DFT results

When Bi2GeO5 (#36) is calculated with HSE06 (on a learned potential's structures, which DFT didn't relax again where its forces were small, with any size correction from that potential's own relaxations, and in HSE06's lattice), the E_m (Cu_i, lowest-barrier path, HSE06) is 0.332 eV.